{"compound": "GePdS₂Se", "space_group": "#12", "system": "antisite Ge on the Pd sublattice, Δμ at the growth limit of lowest defect ΔHf", "method": "r2SCAN+rVV10 with HSE06 band edges", "remark": "further charges may be stable", "formation energy ΔEf with the Fermi level at the center of the bandgap [eV]": 0.49}
{"compound": "CuIn₂S₃Se", "space_group": "#1", "method": "r2SCAN meta-GGA", "single-crystal elastic constant C11 [GPa]": 46.4, "single-crystal elastic constant C12 [GPa]": 35.5, "single-crystal elastic constant C13 [GPa]": 28.0, "single-crystal elastic constant C22 [GPa]": 40.3, "single-crystal elastic constant C23 [GPa]": 32.6, "single-crystal elastic constant C33 [GPa]": 52.5}
{"compound": "Br₉Cs₃Ho₂", "space_group": "#167", "method": "r2SCAN+rVV10", "mass-specific isochoric heat capacity at 298 K [kJ/(kg K)]": 0.236}
{"compound": "C₂₆H₁₈F₈N₄O₈", "space_group": "#2", "method": "r2SCAN+rVV10", "m*h,a [m_0]": 4.8}
{"compound": "MgO₃Si post-perovskite", "method": "r2SCAN meta-GGA", "vib. free energy (50 K) [meV per atom]": 91, "vib. free energy (100 K) [meV per atom]": 91, "vib. free energy (200 K) [meV per atom]": 87, "vib. free energy (298 K) [meV per atom]": 78, "vib. free energy (600 K) [meV per atom]": 20, "vib. free energy (1000 K) [meV per atom]": -109}
{"compound": "SiC₂N₄(100) [Pn3̄m]/Ga₃PO₇(112̄0) [R3m]", "method": "r2SCAN+rVV10 with HSE06 band edges", "VBO (SiC₂N₄ relative to Ga₃PO₇) [eV]": 0.31, "CBO (SiC₂N₄ relative to Ga₃PO₇) [eV]": 0.40}
{"compound": "Fe2O(CO3)2", "space_group": "P321", "method": "r2SCAN+U", "single-crystal elastic constant C11 [GPa]": 36.1, "single-crystal elastic constant C12 [GPa]": 10.6, "single-crystal elastic constant C13 [GPa]": 6.9, "single-crystal elastic constant C33 [GPa]": 7.3, "single-crystal elastic constant C44 [GPa]": 3.4, "single-crystal elastic constant C14 [GPa]": 2.1}
{"compound": "AgAlTa", "space_group": "#74", "method": "r2SCAN meta-GGA", "min. optical phonon freq. at Γ (imag. as negative) [1/cm]": 51.39}
{"compound": "Mg₂Sc₃Zr₃", "space_group": "#71", "method": "r2SCAN meta-GGA", "net magnetization [μ_B/atom]": 0.00}
{"compound": "Be4GeTe5", "space_group": "P3m1", "method": "r2SCAN+rVV10", "elastic shear modulus [GPa]": 37, "Young modulus [GPa]": 91}
{"compound": "CaO₈V₂Zr", "space_group": "#119", "system": "antisite Ca on the Zr sublattice", "method": "r2SCAN with HSE06 band edges", "remark": "further charges may be stable", "number of unpaired electrons per defect of charge -1": 1, "number of unpaired electrons per defect of charge -2": 0.00}
{"compound": "TlAuI2Cl2", "space_group": "C2/c", "method": "r2SCAN+rVV10", "electric field gradient Vzz at Tl [×10²¹ V/m²]": -5.21, "ηQ(Tl)": 0.76, "electric field gradient Vzz at I [×10²¹ V/m²]": 81.0, "ηQ(I)": 0.17, "absolute value of eQV_zz/h at the iodine nucleus [MHz]": 1348, "position of the highest-frequency peak in the iodine NQR spectrum [MHz]": 402}
{"compound": "LiSiS2", "space_group": "P2/m", "method": "perturbation theory (r2SCAN)", "high-frequency dielectric constant ε∞ used in the AMSET calculation": 4.9}
{"compound": "Ca2BiScO6", "space_group": "P21/c", "method": "r2SCAN meta-GGA", "electric field gradient Vzz at Ca [×10²¹ V/m²]": -2.70, "ηQ(Ca)": 0.41, "absolute value of eQV_zz/h at the calcium nucleus [MHz]": 2.67, "position of the highest-frequency peak in the calcium NQR spectrum [MHz]": 0.562, "electric field gradient Vzz at Bi [×10²¹ V/m²]": 5.01, "ηQ(Bi)": 0.88}
{"compound": "Zr2TiGeO8", "space_group": "I-42m", "method": "r2SCAN meta-GGA", "largest squared coupling factor of the longitudinal thickness mode [%]": 2.1, "d33,max [pC/N]": 10.9, "highest longitudinal piezoelectric stress constant [C/m²]": 1.31, "largest thin-film transverse piezoelectric coefficient e31,f [C/m²]": 1.79, "maximum piezoelectric voltage constant g33 [mV m/N]": 39.8, "max. harvester FoM e31,f²/ε [GPa]": 12.3}
{"compound": "HfO₄Zr", "space_group": "#7", "system": "F dopant on an O site next to a vacancy on the Hf sublattice, atomically ordered alloy", "method": "HSE06 hybrid DFT", "remark": "F_O–v_Hf can rearrange into a lower defect", "metastable (2−/−) charge transition level above the VBM [eV]": 1.98, "metastable (2−/−) charge transition level below the CBM [eV]": 3.60, "metastable (3−/2−) charge transition level above the VBM [eV]": 1.39, "metastable (3−/2−) charge transition level below the CBM [eV]": 4.20}
{"compound": "P213 RhSi(111) on P-3m1 SrMg2As2(0001)", "method": "r2SCAN+rVV10", "remark": "this method failed a lab check: work of separation", "W_sep [J m-2]": 1.81}
{"compound": "(010)-oriented PS₂ScSe₂ surface", "space_group": "#2", "system": "Se termination above S", "method": "r2SCAN+rVV10", "shift of the outer Se atoms toward the vacuum, relative to the slab midplane [Å]": 0.06}
{"compound": "Ga₈Mo₂W", "space_group": "#12", "method": "r2SCAN meta-GGA", "electronic density of states N(EF) with SO coupling [per eV per atom]": 0.06}
{"compound": "B₆ReTb₂", "space_group": "#55", "method": "r2SCAN meta-GGA", "optical absorption per unit volume of a small spherical particle in water between 400 and 700 nm [μm²/μm³]": 10, "optical absorption per unit volume of a small spherical particle in water between 700 and 1350 nm [μm²/μm³]": 5.7}
{"compound": "KCl2", "space_group": "C2/m", "system": "(001) surface, 8.8 Å film", "method": "r2SCAN meta-GGA", "surface electron affinity (EA) [eV]": 4.51}
{"compound": "IOPaSe", "space_group": "#160", "method": "r2SCAN+rVV10", "effective mass of electrons [m_0]": 7.60}
{"compound": "NdS₆Tb₃", "space_group": "#11", "method": "r2SCAN meta-GGA", "avg. Bader charge (Nd) [e]": 1.98, "avg. Bader charge (Tb) [e]": 1.97, "avg. Bader charge (S) [e]": -1.31}
{"compound": "CuF₆K₃", "space_group": "#2", "method": "r2SCAN shifted to the HSE06 gap", "direct absorption edge (α = 1 μm⁻¹) [eV]": 4.38, "theoretical absorption edge offset above Eg [eV]": 0.00, "direct absorption edge (α = 10 μm⁻¹) [eV]": 4.41, "optical absorption coefficient for vertical transitions at a wavelength of 589 nm [per μm]": 0.00, "maximum theoretical PV efficiency for a 0.5-micrometer-thick absorber (direct absorption only) [%]": 0.0}
{"compound": "β-Ga₂O₃(100) covered by NbNi₃", "method": "r2SCAN with HSE06 band edges", "remark": "this method failed its lab check", "Ec − EF at the interface [eV]": 0.68, "EF − Ev at the interface [eV]": 3.51}
{"compound": "Cr₃Mo₃Si₂", "space_group": "#155", "system": "SL with (m, n) = (1, 1)", "method": "DFT (PBEsol)", "formation enthalpy [eV per atom]": -0.34}
{"compound": "F₄Zr", "space_group": "#2", "system": "temperature: 300 K", "method": "r2SCAN meta-GGA", "third-order anharmonic force in classically sampled thermal configurations as a percent of the harmonic force": 15, "percentage of the inverse lifetime of heat-carrying phonons due to four-phonon collisions": 12, "tunnelling contribution as a percentage of thermal conductivity": 20}
{"compound": "Ga₂₄IrNb₇", "space_group": "#123", "system": "dilute Ir dopant", "method": "r2SCAN meta-GGA", "remark": "with the Ir on Ga", "solution energy E_sol of the solute [eV]": -0.53, "dopant solution enthalpy ΔH_sol at the solid solubility limit [eV]": 0.57, "impurity relaxation volume Ω_rel [Å³]": 1.0}
{"compound": "Ruddlesden-Popper O₄Sr₂Ti", "system": "neutral vacancy on the Sr sublattice, Sr-rich chemical potentials", "method": "r2SCAN meta-GGA", "change in total magnetic moment [μB]": 0.0}
{"compound": "HfN₃Ta", "space_group": "#62", "method": "HSE06 hybrid DFT", "theoretical smallest direct gap [eV]": 0.54, "theoretical Eg^SOC [eV]": 0.56, "crystallographic density Dx [g/cm³]": 12.69, "decomposition energy (negative if stable) [meV per atom]": 72}
{"compound": "wurtzite GaN", "space_group": "#186", "system": "Zn dopant on a Ga site", "method": "HSE06 hybrid DFT", "(−/0) charge transition level above the VBM [eV]": 0.34, "(−/0) charge transition level below the CBM [eV]": 2.86, "observed": "GaN (wurtzite, P63mc): defect level above the valence band 340 meV (for Zn, acceptor), defect level above the valence band 340 meV, or 0.34 eV (for Zn, acceptor, Ga site, approximate)"}
{"compound": "benitoite-type Ge₃O₉TaTl", "method": "r2SCAN meta-GGA", "ratio of bulk modulus to shear modulus": 2.03, "longitudinal speed of sound [km s⁻¹]": 4.71, "transverse sound velocity [km s⁻¹]": 2.57, "Debye velocity [km s⁻¹]": 2.86, "TD [K]": 341, "κph,min [W/(m·K)]": 0.87}